compound	symmetry	functional	remark	ScCo₃B₂–ScNi₃B₂ mixing energy (P6/mmm endmembers as reference) [meV per atom]
Ni₅CoSc₂B₄	Cmmm	MACE-MPA-0 (machine-learned potential)	doubtful: the cell and its end members may not have kept one structure	-7.407